{"formula": "Tc3Ge2As", "sg": "P212121", "xc": "r²SCAN+rVV10", "unit cell volume [Å³]": 348.7, "number of atoms in the cell": 24, "volume per atom [Å³]": 14.53}
{"formula": "perovskite InLaO3", "xc": "r2SCAN", "cell volume (Z = 4) [Å³]": 281.6}
{"formula": "KNaPRb", "sg": "P63mc", "xc": "LDA", "volume of the unit cell [Å³]": 235.4, "number of atoms in the cell": 8, "volume per atom [Å³]": 29.43}
{"formula": "LiO3Ta", "sg": "Pnma", "xc": "MACE-MPA-0+D3(BJ) (machine-learned potential)", "conventional cell volume (20 atoms) [Å³]": 200.9, "volume per atom [Å³]": 10.04}
{"formula": "CdO3Si", "sg": "P21/c", "xc": "SCAN", "unit cell volume [Å³]": 759.0, "number of atoms in the cell": 60}
{"formula": "CoH6NaPb", "sg": "F-43m", "xc": "MACE-MPA-0 (machine-learned potential)", "conventional cell volume [Å³]": 382.8, "number of atoms in the cell": 36}
{"formula": "BaCaZrTiO6", "sg": "F-43m", "xc": "PBE+U", "volume of the conventional unit cell [Å³]": 544.7, "number of formula units Z": 4}
{"formula": "Na3O5PZn", "sg": "Pna21", "xc": "HSE06", "unit cell volume [Å³]": 528.0, "number of formula units Z": 4, "volume per atom [Å³]": 13.20}
{"formula": "Nb4Co5NiAl2", "sg": "Amm2", "xc": "r²SCAN+rVV10", "cell volume [Å³]": 311.0, "number of atoms in the cell": 24}
{"formula": "ordered Sr0.5Ca0.5NbO3", "sg": "Fm-3m", "xc": "PBEsol", "cell volume [Å³]": 512.1, "number of atoms in the cell": 40}
{"formula": "BaO6W2", "sg": "C2/m", "xc": "r²SCAN+U", "unit-cell volume [Å³]": 281.9, "number of atoms in the cell": 18}
{"formula": "CuRb3S2", "sg": "R-3c", "xc": "r²SCAN+rVV10", "cell volume (hexagonal axes, 36 atoms) [Å³]": 1207}